Simulation summary

r2SCAN+SOC predicts that a neutral C interstitial in HfRh2Zn [P4/mmm] (32-atom cell, from the pure elements) (remark: doubtful: it includes the strain energy of another functional's geometry) has a ΔE_f of 3.13 eV.

r2SCAN+rVV10 gives a neutral Ga vacancy in Fe3Ga [Pm-3n] (32-atom cell, Ga-rich) a ΔE_f of 3.36 eV.

r²SCAN gives a neutral N interstitial in ZrTa2Nb3 [P4/mmm] (24-atom cell, from the pure elements) a ΔE_f of -3.68 eV.

r²SCAN predicts that the neutral Ag vacancy in Ba₂Mg₃Ag [R3̄m, #166] (24-atom supercell, referenced to the pure elements) has a ΔE_f of 0.79 eV.

LDA predicts that the neutral S vacancy (site 3 of 4) in Pb₃SnS₄ [Pm, #6] (32-atom supercell, referenced to the pure elements) (remark: doubtful: it includes the strain energy of another functional's geometry) has a ΔE_f of 2.56 eV.

r²SCAN gives the neutral C vacancy in Zr₂AlC MAX phase [P6₃/mmc, #194] (C-rich regime) a ΔE_f of 3.32 eV.

PET-OMat-S (machine-learned potential) predicts that the neutral Pd vacancy (site 3 of 3) in Ba₂ScPd₄Sn₃ [P4̄m2, #115] (30-atom supercell, referenced to the pure elements) has a ΔE_f of 1.67 eV.

GGA-PBEsol predicts that neutral interstitial As in Ga₈PAs₄Sb₃ [R3m, #160] (48-atom supercell, referenced to the pure elements) has a ΔE_f of 2.53 eV.

r²SCAN gives neutral interstitial La in La₂Ir [P3̄m1, #164] (La-rich environment, 27 atoms per supercell) a ΔE_f of 1.86 eV.

SCAN+rVV10 predicts that the neutral Sn vacancy in Sc₂Pd₂Sn [R3̄m, #166] (35-atom supercell, referenced to the pure elements) (remark: doubtful: it includes the strain energy of another functional's geometry) has a ΔE_f of 3.62 eV.

GGA-PBEsol gives a neutral Sc-on-Ga antisite (site 1 of 2) in Sc4AuGa3 [P4/mmm] (32-atom cell, from the pure elements) (remark: doubtful) a ΔE_f of 1.24 eV.

GGA-PBEsol predicts that the neutral Te vacancy (site 1 of 3) in SnGe₄S₂Te₃ [Cm, #8] (30-atom supercell, referenced to the pure elements) has a ΔE_f of 1.89 eV.

HSE06+D3(BJ) gives the neutral F vacancy (site 1 of 3) in VB₂F₈ [C2/m, #12] (33-atom supercell, referenced to the pure elements) (remark: doubtful: it includes the strain energy of another functional's geometry) a ΔE_f of 6.38 eV.

PET-OMat-S (machine-learned potential) predicts that neutral antisite Rh on the Al sublattice (8-fold site) in Rh₃NiAl₄ [P4/mmm, #123] (32-atom supercell, referenced to the pure elements) has a ΔE_f of 2.79 eV.

r²SCAN gives the neutral Se vacancy in Pd₅SnSe [P4/mmm, #123] (28-atom supercell, referenced to the pure elements) a ΔE_f of 1.45 eV.

r²SCAN gives the neutral Mo vacancy in MoIr₃ [P6₃/mmc, #194] (Mo-rich regime) a ΔE_f of 2.46 eV.

optB86b-vdW predicts that the neutral Cd vacancy in CdSiAs₂ (cadmium silicon diarsenide) [P4̄m2, #115] (32-atom supercell, referenced to the pure elements) (remark: doubtful: it includes the strain energy of another functional's geometry) has a ΔE_f of 0.27 eV.

MACE-MPA-0 (machine-learned potential) gives the neutral Cs vacancy in vacancy-ordered double perovskite caesium zirconium chloride (36-atom supercell, referenced to the pure elements) a ΔE_f of 3.79 eV.

r²SCAN gives the neutral Zn vacancy in Ca₂CuZn₂P₃ [P6₃/mmc, #194] (Zn-rich regime) a ΔE_f of 0.79 eV.

HSE06 gives the neutral La vacancy (site 1 of 2) in La₃PSe₂ [Immm, #71] (30-atom supercell, referenced to the pure elements) (remark: doubtful: it includes the strain energy of another functional's geometry) a ΔE_f of 2.98 eV.

rVV10 gives the neutral W vacancy (next to 4 Se and 2 Te) in WMoSe₃Te [Pmm2, #25] (24-atom supercell, referenced to the pure elements) a ΔE_f of 2.98 eV.

GGA-PBEsol predicts that neutral interstitial Mg in MgZn₇SSe₇ [Cm, #8] (32-atom supercell, referenced to the pure elements) has a ΔE_f of 1.63 eV.

GGA-PBEsol predicts that neutral antisite Ni on the Pt sublattice (5-fold site) in Ca₂Pt₃NiGe₄ [P4̄m2, #115] (30-atom supercell, referenced to the pure elements) has a ΔE_f of 0.54 eV.

r²SCAN predicts that the neutral Ta vacancy (site 4 of 5) in Zr₃Ta₅C₈ [Cm, #8] (48-atom supercell, referenced to the pure elements) has a ΔE_f of 5.76 eV.